Calculated properties

[r²SCAN] Na4NdPu3S8 (R-3m): m_e* = 8.40 m_e
[r2SCAN+U] CoIrF6 (R-3): m_e* = 16.00 m_e
[PBEsol] MgCd3Zn2O6 (Cm) (remark: doubtful: the gap is so narrow that the bands may be inverted): m_e* = 0.09 m_e
[PBEsol] Cd3Zn3Se2Te4 (Cm) (remark: doubtful: the gap is so narrow that the bands may be inverted): m_e* = 0.06 m_e